DFT results

crystal  space group  theory  result
titanium nitride  -  MEAM (force field)  unit cell volume 76.33 Å³; number of atoms in the cell 8
orthorhombic Ga2 In1 N6 Sc2 Y1  Amm2  DFT-PBEsol  unit cell volume 320.8 Å³; number of atoms in the cell 24
Ti2TaRh3  P4/mmm  DFT-r2SCAN  unit cell volume 89.94 Å³; number of formula units Z 1; volume per atom 14.99 Å³
trigonal As2 Cs3 Na2 Rb1  P3m1  DFT-r2SCAN  cell volume V 316.2 Å³; number of formula units Z 1
Pd9Au2Bi  P4/mmm  DFT-r2SCAN  volume of the conventional unit cell (12 atoms) 192.7 Å³
LiPt7  Fm-3m  DFT-r2SCAN  unit cell volume 473.6 Å³; number of atoms in the cell 32
trigonal Al3 As1 P2  P3m1  SCAN  unit-cell volume (6 atoms) 127.4 Å³
cubic Au4 In7 Sn1  P-43m  DFT-r2SCAN  cell volume V 285.2 Å³; number of formula units Z 1; volume per atom 23.76 Å³
Sn5SiGe6  P3m1  GFN1-xTB (tight binding)  volume of the unit cell 330.6 Å³; number of formula units Z 1; volume per atom 27.55 Å³
gallium arsenide  -  DFT-PBEsol  cell volume 184.2 Å³; number of atoms in the cell 8; volume per atom 23.03 Å³
LiBiCdCl6  R3  r²SCAN+rVV10  unit-cell volume (hexagonal axes, 27 atoms) 677.2 Å³
rhombohedral Ge1 N8 Sn5  R-3m  AM05  volume of the unit cell (hexagonal axes) 534.9 Å³; number of formula units Z 3
tetragonal Cu1 Ni1 Ti1  I4mm  PET-OMat-S (machine-learned potential)  cell volume 77.45 Å³; number of formula units Z 2
tetragonal Al8 Fr1 Li3 Sb4 Te8  I-4m2  r²SCAN+D4  unit cell volume (Z = 2) 1475 Å³; volume per atom 30.73 Å³
orthorhombic Au1 B4 Nb3  Pmmm  DFT-r2SCAN  cell volume 91.12 Å³; number of formula units Z 1
tetragonal Al5 As12 Ga4 In3  I-4  DFT-r2SCAN  cell volume (Z = 2) 1156 Å³